DFT results

We ran r²SCAN on BaC8 (P6/mmm) and found that its Ba-5d N(EF) per eV per Ba atom is 0.43 and its C-2p N(EF) per eV per C atom is 0.15.

When the (001) surface of Pd5 Se2 Sn1 (I4/mmm) is calculated with r²SCAN, the r²SCAN adsorption energy of H is 0.68 eV, the *OOH adsorption energy ΔE from r2SCAN is 4.878 eV and the r²SCAN adsorption energy difference ΔE_H − ΔE_OOH is -4.20 eV.

When C21H16NOP (P-1) is calculated with r²SCAN with spin–orbit coupling, the electronic band gap at the r2SCAN+SOC level is 2.65 eV.

When Fr2LiGdBr6 (Fm-3m) is calculated with r²SCAN+rVV10, the 5d-projected electron count per Gd site in the occupied bands is 1.8, the 4f-projected electron count per Gd site in the occupied bands is 7.1, the centroid of the occupied Gd 4f PDOS (E_VBM = 0) is -3.65 eV, the 4p-projected electron count per Br site in the occupied bands is 5.6 and the centroid of the occupied Br 4p PDOS (E_VBM = 0) is -1.13 eV.

When YTa3V2Fe12 (I-4m2) (double counting: fixed, bands: r2scan, kelvin: 600) is calculated with r²SCAN+DMFT at 600 K with a fixed double counting, paramagnetic, the PM-state E_gap (DMFT) is 0.0 eV, the maximum persistent local moment μ_loc (one Cartesian component, paramagnetic DMFT) is 0.95 μB and the largest unscreened (instantaneous) local moment along one axis within DMFT is 2.07 μB.

We ran PET-MAD-S 1.6 (machine-learned potential) on Ag1 Ca8 Pd3 (P422) and found that its lowest optical-branch frequency at the BZ center (negative for an imaginary mode) is -29.80 cm-1.

When Fr2KI3 (P-3m1) (P-3m1 order with 33% unlike pairs) is calculated with HSE06, the a-axis lattice constant is 5.406 Å, the lattice parameter c is 13.45 Å, the crystallographic density Dx is 4.223 g/cm³ and the mean nearest-neighbour distance is 3.801 Å.

We ran r²SCAN on Ca3Ni6Ge2 (Im-3m) and found that its energy above the hull (EAH) is 45 meV/atom, its cohesive energy is 4.14 eV per atom and its crystallographic density Dx is 5.90 g/cm³.

We ran r²SCAN+U on Cr1 Mg1 O6 Pu1 (P-31c) and found that its net magnetization is 0.44 μ_B/atom.

We ran r²SCAN on Hf5FeCo4 (P4/mmm) and found that its density of states at the Fermi energy is 0.41 per eV per atom.

When Pd7 Ru1 (Fm-3m) is calculated with r²SCAN, the density of states at the Fermi energy is 1.34 per eV per atom.

We ran r²SCAN on N12 O1 P6 Zn4 (I-43m) and found that its energy above the hull (EAH) is 0.0 meV/atom, its cohesive energy is 4.45 eV per atom and its crystallographic density Dx is 4.06 g/cm³.

We ran r²SCAN on Mg1 N4 Nb2 Sc1 (P2/m) and found that its wavelength of the reflectance dip is 510 nm and its reflectance at the dip is 24 %.

We ran HSE06 on F9 Na2 Nb3 (C2/m) and found that its calculated smallest direct band-gap energy Eg,dir is 2.23 eV and its calculated energy gap including spin-orbit interaction is 2.21 eV.

When the (10-1) surface of Ni9 O10 Zn1 (P-1) (terminated by 2 O (out of Ni2O2), with 2 Ni (out of Ni2O2), Ni2O2 and ZnNiO2 beneath, from the bulk band edges) is calculated with r²SCAN+U, the surface ionization potential is 7.07 eV.

We ran LDA on Ca2MgAg4Ga3 (P-4m2) and found that its electronic DOS in a window of about ±0.2 eV centered on the Fermi energy is 0.471 states/eV per atom.

We ran Boltzmann equation in PET-MAD, on a structure that the potential relaxed and DFT didn't on Be4 Cd1 Te5 (R3m) (temperature: 300) and found that its mean phonon thermal conductivity κph at 300 K from the Peierls-Boltzmann equation with a learned interatomic potential is 12.87 W m-1 K-1, its largest principal value of the lattice thermal conductivity tensor at 300 K (machine learning interatomic potential, phonon BTE) is 16.42 W m-1 K-1, its phonon thermal conductivity κph in the direction where it is lowest, from the Boltzmann equation with an ML potential at 300 K is 5.78 W m-1 K-1, its κL anisotropy (max/min) at 300 K from the phonon BTE with an ML potential is 2.84, its directionally averaged lattice thermal conductivity κL of the isotopically pure crystal at 300 K from the phonon BTE with an ML potential is 14.34 W m-1 K-1 and its mean relative phonon linewidth at 300 K (BTE, machine-learning potential) is 0.68 %.

When Cr2 Fe1 Na1 O8 (C2/m) is calculated with r²SCAN+U, the conduction-band effective mass is 3.40 m₀.

We ran r²SCAN on a dilute Cu solute in 4H-barium ruthenium trioxide (P63/mmc) (remark: it replaces Ru; with a chemical potential of -1.73 eV for the replaced atom) and found that its enthalpy of dissolution of the solute from its elemental form is -0.69 eV.

When K3BeCl5 (I4/mcm) is calculated with r²SCAN+rVV10, the effective mass of holes in the a–b plane is 3.0 m₀ and the m*h,∥c is 2.4 m₀.

We ran r²SCAN on C1 Ir2 La2 Si2 (C2/m) and found that its 5d-projected electron count per La site in the occupied bands is 2.2, its occupied La 5d band centre relative to EF is -2.90 eV, its 4f-projected electron count per La site in the occupied bands is 0.2, its occupied La 4f band centre relative to EF is -1.94 eV, its 5d-projected electron count per Ir site in the occupied bands is 7.7 and its occupied Ir 5d band centre relative to EF is -4.09 eV.

When copper indium selenide (I-42m) is calculated with r²SCAN+rVV10 shifted to the HSE06 gap, the calculated absorption onset energy minus bandgap is 0.34 eV, the threshold energy for direct absorption of 10 per micrometer is 2.95 eV, the α at 589 nm (direct transitions only) is 0.00 per μm and the maximum theoretical PV efficiency for a 0.5-micrometer-thick absorber (direct absorption only) is 11.3 %.

When Ge3 O8 Si1 (P3221) (calculated at 600 K) is calculated with r²SCAN, the median speed of heat-carrying phonons along the lowest-κ direction is 2.0 km s⁻¹ and the median relaxation time τ of the heat carriers in the most thermally resistive direction is 9.6 ps.

We ran r²SCAN on Co2 La1 Ru1 (R3m) and found that its La-5d N(EF) per eV per La atom is 0.21, its La-4f N(EF) per eV per La atom is 0.033, its Co-3d N(EF) per eV per Co atom is 0.57 and its Ru-4d N(EF) per eV per Ru atom is 0.63.

We ran r²SCAN on Cu1 Pt3 Si4 Y2 (P-4m2) and found that its plasma frequency ωp is 5.23 eV, its Fermi velocity vF (rms) is 7.26 ×10⁵ m/s, its ρ0 × λ is 13.2 ×10⁻¹⁶ Ω m², its ħω_p,min is 4.23 eV, its highest plasma frequency ωp in any direction is 5.67 eV and its resistivity scaling figure of merit ρλ for the best axis is 11.3 ×10⁻¹⁶ Ω m².

When MgCoIn (Pmmm) is calculated with r²SCAN, the density of states at the Fermi energy is 0.13 per eV per atom.

When Cu1 Lu1 S2 Se1 Sr1 (Cmcm) is calculated with r²SCAN, the Vzz(Se) is -6.10 ×10²¹ V/m², the EFG asymmetry parameter η at the Se site is 0.23, the Vzz(S) is 3.67 ×10²¹ V/m², the EFG asymmetry parameter η at the S site is 0.31, the S quadrupolar coupling constant CQ (absolute value) is 6.16 MHz and the highest NQR transition frequency for S is 3.13 MHz.

When Ga2 Nd1 Ni1 (Cmmm) is calculated with r²SCAN, the heat of formation is -0.69 eV per atom.

When rhombohedral trilithium diindium tris(phosphate) is calculated with r²SCAN, the energy above the hull (EAH) is 8 meV/atom, the cohesive energy is 5.07 eV per atom and the crystallographic density Dx is 3.63 g/cm³. Experimentally, it has a density of 3.72 g/cm³ (hexagonal low-temperature modification, single crystal, calculated from lattice parameters).

When Nb1 S4 Sc1 (C2/m) is calculated with r²SCAN+rVV10, the plasma frequency ωp is 0.36 eV, the Fermi velocity vF (rms) is 1.91 ×10⁵ m/s, the ρ0 × λ is 817 ×10⁻¹⁶ Ω m², the ħω_p,min is 0.17 eV, the highest plasma frequency ωp in any direction is 0.45 eV and the resistivity scaling figure of merit ρλ for the best axis is 600 ×10⁻¹⁶ Ω m².

When Cd3 Mg1 S4 (P3m1) is calculated with evGW0@r²SCAN, the calculated band gap is 2.77 eV.

When Cl3 Fr1 Ti1 (C2/m) is calculated with HSE06, the calculated band gap is 2.32 eV.